tetragonal BaSrTi2O6 (BST 50/50) [No. 99]
functional: r²SCAN
unit-cell volume: 125.2 Å³
number of atoms in the cell: 10

triclinic V3O7 (trivanadium heptaoxide) [No. 1]
functional: r²SCAN
cell volume V: 111.9 Å³
number of formula units Z: 1

dimorphite (tetraarsenic trisulfide)
functional: AM05
remark: it relaxed far from the starting structure
conventional cell volume (Z = 4): 1821 Å³
volume per atom: 65.03 Å³

orthorhombic vanadium hafnium niobium carbide (VHf3NbC5) [No. 44]
functional: PET-MAD-S 1.6 (machine-learned potential)
cell volume (Z = 2): 230.0 Å³

CrCoGe [P63/mmc]
functional: r²SCAN
cell volume (6 atoms): 74.88 Å³

tetragonal intermetallic Th2Cu [No. 140]
functional: r²SCAN+rVV10
volume of the conventional unit cell (Z = 4): 300.4 Å³

monoclinic ordered Mg0.875Zn0.125O [No. 10]
functional: SevenNet-0 (machine-learned potential)
volume of the unit cell (16 atoms): 155.2 Å³

CsNa2Ba2H5Br2 [I4/mmm]
functional: r²SCAN
unit-cell volume: 537.6 Å³
number of atoms in the cell: 24

InGa5AlSb7 [R3m]
functional: r²SCAN
volume of the conventional unit cell (hexagonal axes): 1252 Å³
number of formula units Z: 3

monoclinic Cs2OsO2Br4 [No. 12]
functional: BEEF-vdW
volume of the unit cell (Z = 2): 638.9 Å³

monoclinic TiS2Br2 [No. 12]
functional: HSE06+D3
unit cell volume: 491.8 Å³
number of formula units Z: 4
volume per atom: 24.59 Å³

tetragonal GaBN2 [No. 115]
functional: PBEsol
unit cell volume: 33.43 Å³
number of atoms in the cell: 4

triclinic C16H14N2O3S2 [No. 2]
functional: r²SCAN+rVV10
unit cell volume (Z = 2): 745.2 Å³
volume per atom: 10.07 Å³

monoclinic AgAlSeTe [No. 9]
functional: PET-OMAD-S (machine-learned potential)
cell volume: 430.4 Å³
number of formula units Z: 4

orthorhombic Ti5W3CN3 [No. 44]
functional: PBEsol
unit-cell volume (24 atoms): 292.0 Å³

monoclinic Pb2Si3C5 [No. 5]
functional: PET-OMat-S (machine-learned potential)
unit-cell volume: 264.2 Å³
number of atoms in the cell: 20